DFT results

r2SCAN + SOC gives negative charge carriers (e⁻) in calcium copper fluoride CaCu$_{2}$F$_{8}$ (space group I422) a S (600 K, doping 1e+18 cm⁻³) of -810 uV/K, a S (600 K, doping 1e+19 cm⁻³) of -612 uV/K, a S (600 K, doping 1e+20 cm⁻³) of -414 uV/K and a S (600 K, doping 1e+21 cm⁻³) of -218 uV/K.

HSE06 + SOC predicts that negative charge carriers (e⁻) in potassium indium telluride KInTe$_{2}$ (space group I4/mcm) has a S (600 K, doping 1e+18 cm⁻³) of -462 uV/K, a S (600 K, doping 1e+19 cm⁻³) of -275 uV/K, a S (600 K, doping 1e+20 cm⁻³) of -150 uV/K and a S (600 K, doping 1e+21 cm⁻³) of -73 uV/K.

r2SCAN + SOC gives holes in verbeekite (palladium diselenide) (remark: The undoped crystal's own electrons and holes change the coefficient by 10 μV/K or more up to 10¹⁹ per cm³ at 300 K, up to 10²⁰ at 600 K and up to 10²¹ at 900 K, and the second set's often at heavier doping and lower temperature too. Those values, of which some even have their sign reversed, hang on the gap, and on giving electrons and holes the same relaxation time. r2SCAN usually makes a gap too narrow. HSE06 gives these bands a gap of 0.71 eV) a S (600 K, doping 1e+18 cm⁻³) of -90 uV/K, a S (600 K, doping 1e+19 cm⁻³) of -62 uV/K, a S (600 K, doping 1e+20 cm⁻³) of 175 uV/K and a S (600 K, doping 1e+21 cm⁻³) of 153 uV/K.

r2SCAN + SOC gives negative charge carriers (e⁻) in SrPF$_{7}$ (space group P$\bar{1}$) a S (600 K, doping 1e+18 cm⁻³) of -520 uV/K, a S (600 K, doping 1e+19 cm⁻³) of -324 uV/K and a S (600 K, doping 1e+20 cm⁻³) of -144 uV/K.

HSE06 + SOC gives negative charge carriers (e⁻) in indium selenide In$_{2}$Se$_{5}$ (space group Cc) a S (600 K, doping 1e+18 cm⁻³) of -450 uV/K, a S (600 K, doping 1e+19 cm⁻³) of -259 uV/K, a S (600 K, doping 1e+20 cm⁻³) of -108 uV/K and a S (600 K, doping 1e+21 cm⁻³) of -61 uV/K.

HSE06 + SOC gives holes in Ba2La3Si3O12F (space group P63/m) (remark: The holes are so heavy that they may hop rather than move in bands, which the calculation assumes) a S (600 K, doping 1e+18 cm⁻³) of 762 uV/K, a S (600 K, doping 1e+19 cm⁻³) of 564 uV/K, a S (600 K, doping 1e+20 cm⁻³) of 367 uV/K and a S (600 K, doping 1e+21 cm⁻³) of 181 uV/K.

r2SCAN + SOC predicts that holes in CdMoTeO$_{6}$ (cadmium telluromolybdate) (space group P$\bar{4}$2$_{1}$m) has a S (600 K, doping 1e+18 cm⁻³) of 821 uV/K, a S (600 K, doping 1e+19 cm⁻³) of 623 uV/K, a S (600 K, doping 1e+20 cm⁻³) of 424 uV/K and a S (600 K, doping 1e+21 cm⁻³) of 224 uV/K.

r2SCAN + SOC gives holes in perovskite cesium cadmium fluoride a S (600 K, doping 1e+18 cm⁻³) of 756 uV/K, a S (600 K, doping 1e+19 cm⁻³) of 558 uV/K, a S (600 K, doping 1e+20 cm⁻³) of 360 uV/K and a S (600 K, doping 1e+21 cm⁻³) of 162 uV/K.

r2SCAN + SOC predicts that negative charge carriers (e⁻) in Li$_{4}$CaB$_{2}$O$_{6}$ (space group Pnnm) has a S (600 K, doping 1e+18 cm⁻³) of -529 uV/K, a S (600 K, doping 1e+19 cm⁻³) of -333 uV/K, a S (600 K, doping 1e+20 cm⁻³) of -152 uV/K and a S (600 K, doping 1e+21 cm⁻³) of -38 uV/K.

r2SCAN + SOC predicts that negative charge carriers (e⁻) in KZnPO$_{4}$ (potassium zinc phosphate) (space group Pna2$_{1}$) has a S (600 K, doping 1e+18 cm⁻³) of -494 uV/K, a S (600 K, doping 1e+19 cm⁻³) of -298 uV/K and a S (600 K, doping 1e+20 cm⁻³) of -124 uV/K.

r2SCAN + SOC predicts that electrons in La2SnO2S3 (space group Pnma) has a S (600 K, doping 1e+18 cm⁻³) of -523 uV/K, a S (600 K, doping 1e+19 cm⁻³) of -327 uV/K, a S (600 K, doping 1e+20 cm⁻³) of -156 uV/K and a S (600 K, doping 1e+21 cm⁻³) of -94 uV/K.

r2SCAN + SOC gives negative charge carriers (e⁻) in rubidium indium tungsten oxide RbInW$_{2}$O$_{8}$ (space group P$\bar{3}$m1) (remark: The electrons are so heavy that they may hop rather than move in bands, which the calculation assumes) a S (600 K, doping 1e+18 cm⁻³) of -790 uV/K, a S (600 K, doping 1e+19 cm⁻³) of -591 uV/K, a S (600 K, doping 1e+20 cm⁻³) of -392 uV/K and a S (600 K, doping 1e+21 cm⁻³) of -187 uV/K.